DFT results

Cu₃FrS₂ (P-3m1), neutral antisite sulfur on the copper sublattice (S_Cu), cell size N_atoms = 36; hybrid DFT (HSE06); calculated largest spacing between adjacent energy levels near the Fermi level 2.184 eV; calculated ε(lowest unoccupied) − ε(highest occupied) 0.000 eV; maximum site-projected spin moment 0.226 μB
GaYLa₂C (P4/mmm); DFT (r2SCAN); interband contribution to ε_2 at 0.5 eV 29; interband contribution to ε_2 at 0.75 eV 23; interband contribution to ε_2 at 1 eV 22; interband contribution to ε_2 at 1.25 eV 25; interband contribution to ε_2 at 1.5 eV 24; interband contribution to ε_2 at 2 eV 17